DFT results

According to GGA-PBEsol, GaMo4S8 (space group F-43m, #216) has a spin moment at the Mo site of 0.15 μB.